| formula | symmetry | method | result |
|---|---|---|---|
| Sc-Mg compound ScMg3 | P6_3/mmc | r²SCAN | energy above hull 0.0 meV/atom; cohesive energy 2.32 eV/atom; states at Fermi level 0.95 per eV per atom; unenhanced Sommerfeld coefficient 9.00 mJ/(mol K²); density 2.15 g/cm³ |
| YCu2In3 | P6/mmm | r²SCAN | energy above hull 150 meV/atom; cohesive energy 3.39 eV/atom; states at Fermi level 0.33 per eV per atom; unenhanced Sommerfeld coefficient 4.62 mJ/(mol K²); density 7.60 g/cm³ |
| Ti-Rh-Ir compound Ti3RhIr2 | P4/mmm | r²SCAN | energy above hull 26 meV/atom; cohesive energy 6.51 eV/atom; states at Fermi level 0.89 per eV per atom; unenhanced Sommerfeld coefficient 12.60 mJ/(mol K²); density 11.8 g/cm³; formation energy with spin-orbit coupling -0.886 eV/atom |
| silver selenide Ag3Se2 | Fdd2 | r²SCAN | energy above hull 69 meV/atom; cohesive energy 2.79 eV/atom; states at Fermi level 0.50 per eV per atom; unenhanced Sommerfeld coefficient 5.90 mJ/(mol K²); density 7.21 g/cm³ |
| CrTa2Te6 | C2/m | r2SCAN+rVV10 | energy above hull 27 meV/atom; cohesive energy 4.33 eV/atom; states at Fermi level 0.35 per eV per atom; unenhanced Sommerfeld coefficient 7.29 mJ/(mol K²); density 8.01 g/cm³; formation energy with spin-orbit coupling -0.391 eV/atom |
| Sc-Mn-Fe compound ScMn7Fe5 | Cm | r²SCAN | energy above hull 69 meV/atom; cohesive energy 3.81 eV/atom; states at Fermi level 0.59 per eV per atom; unenhanced Sommerfeld coefficient 18.2 mJ/(mol K²); density 6.55 g/cm³ |
| SrRu2Ge2B | P4/mmm | r²SCAN | energy above hull 46 meV/atom; cohesive energy 5.20 eV/atom; states at Fermi level 0.35 per eV per atom; unenhanced Sommerfeld coefficient 4.92 mJ/(mol K²); density 7.46 g/cm³ |
| molybdenum cobalt boride MoCo10B3 | Fm-3m | r²SCAN | energy above hull 65 meV/atom; cohesive energy 5.20 eV/atom; states at Fermi level 0.53 per eV per atom; unenhanced Sommerfeld coefficient 17.4 mJ/(mol K²); density 8.58 g/cm³ |
| calcium aluminum germanide Ca3Al2Ge4 | C2/m | r²SCAN | energy above hull 63 meV/atom; cohesive energy 3.76 eV/atom; states at Fermi level 0.36 per eV per atom; unenhanced Sommerfeld coefficient 7.56 mJ/(mol K²); density 3.69 g/cm³ |
| Sc-Ag-Au compound Sc6Ag5Au | Cmmm | r²SCAN | energy above hull 12 meV/atom; cohesive energy 3.87 eV/atom; states at Fermi level 0.68 per eV per atom; unenhanced Sommerfeld coefficient 19.1 mJ/(mol K²); density 7.03 g/cm³; formation energy with spin-orbit coupling -0.382 eV/atom |
| Ca-Rh-Ga compound Ca6RhGa2 | P-62m | r²SCAN | energy above hull 42 meV/atom; cohesive energy 2.99 eV/atom; states at Fermi level 0.41 per eV per atom; unenhanced Sommerfeld coefficient 8.64 mJ/(mol K²); density 3.17 g/cm³ |
| Hf4CuZn3 | P4/mmm | r²SCAN | energy above hull 43 meV/atom; cohesive energy 4.41 eV/atom; states at Fermi level 0.62 per eV per atom; unenhanced Sommerfeld coefficient 11.76 mJ/(mol K²); density 11.59 g/cm³; formation energy with spin-orbit coupling -0.192 eV/atom |
| zirconium niobium sulfide Zr3NbS8 | R-3m | r2SCAN+rVV10 | energy above hull 53 meV/atom; cohesive energy 5.71 eV/atom; states at Fermi level 0.24 per eV per atom; unenhanced Sommerfeld coefficient 6.8 mJ/(mol K²); density 3.85 g/cm³ |
| V-Fe-Ni compound V2FeNi | P4/mmm | r²SCAN | energy above hull 131 meV/atom; cohesive energy 4.70 eV/atom; states at Fermi level 1.12 per eV per atom; unenhanced Sommerfeld coefficient 10.56 mJ/(mol K²); density 7.21 g/cm³ |
| Bi2AsS | R-3m | r2SCAN+rVV10 | energy above hull 130 meV/atom; cohesive energy 2.89 eV/atom; states at Fermi level 0.46 per eV per atom; unenhanced Sommerfeld coefficient 4.36 mJ/(mol K²); density 8.45 g/cm³; formation energy with spin-orbit coupling -0.055 eV/atom |
| Sc-Mn-Rh compound Sc3MnRh4 | P4/mmm | r²SCAN | energy above hull 26 meV/atom; cohesive energy 5.56 eV/atom; states at Fermi level 0.25 per eV per atom; unenhanced Sommerfeld coefficient 4.64 mJ/(mol K²); density 7.84 g/cm³ |